Computed values

compound & symmetry & theory & remark & result \\
\hline
ZnCuAg$_{3}$ & Cm, no. 8 & DFT (r2SCAN) & - & unit cell volume (Z = 6) 464.2 Å³ \\
Y3Fe5O12 & Ia-3d & BEEF-vdW & - & unit cell volume 1946 Å³; number of formula units Z 8 \\
zinc metagermanate ilmenite & - & optB86b-vdW & - & unit cell volume (hexagonal axes, Z = 6) 301.8 Å³ \\
RuCoSi$_{2}$ & P2$_{1}$, no. 4 & PET-OMat-S (machine-learned potential) & - & unit cell volume (8 atoms) 97.05 Å³ \\
Ti$_{2}$NbRu$_{3}$ & Cmmm, no. 65 & PET-OMAD-S (machine-learned potential) & - & unit cell volume (Z = 4) 350.5 Å³ \\
ZnAl & R-3m, no. 166 & PET-OMAD-S (machine-learned potential) & - & unit cell volume (hexagonal axes, Z = 3) 91.87 Å³ \\
KAuGa & P2$_{1}$3, no. 198 & DFT (r2SCAN) & - & unit cell volume (12 atoms) 339.8 Å³ \\
LaFeAl$_{2}$O$_{6}$ & Fm-3m, no. 225 & PET-OMat-S (machine-learned potential) & not the ground state & unit cell volume 421.8 Å³; number of atoms in the cell 40; volume per atom 10.54 Å³ \\
Ta3Ge4Si2 & C2 & DFT (PBEsol) & - & unit cell volume (18 atoms) 276.3 Å³ \\
Y$_{4}$CuAg$_{3}$Sn$_{2}$ & Cm, no. 8 & DFT (r2SCAN) & - & unit cell volume 462.2 Å³; number of formula units Z 2; volume per atom 23.11 Å³ \\
SrZnAsF & R-3m, no. 166 & r²SCAN+rVV10 & - & unit cell volume (hexagonal axes) 475.9 Å³; number of atoms in the cell 24 \\
CTeO$_{5}$ & P4/nmm, no. 129 & r²SCAN+rVV10 & - & unit cell volume 197.4 Å³; number of formula units Z 2 \\
Y$_{2}$TaNbN$_{4}$O$_{2}$ & Pm, no. 6 & MACE-MPA-0 (machine-learned potential) & - & unit cell volume 133.8 Å³; number of formula units Z 1 \\
YInO$_{3}$ (yttrium indate) & Pnma, no. 62 & DFT (r2SCAN) & - & unit cell volume 258.6 Å³; number of atoms in the cell 20 \\
SrBeF$_{4}$ (strontium tetrafluoroberyllate) & I4$_{1}$/amd, no. 141 & DFT (r2SCAN) & - & unit cell volume (Z = 4) 329.5 Å³ \\
Al2Hf2O7 & C2/m & DFT (PBEsol) & - & unit cell volume 266.9 Å³; number of formula units Z 2 \\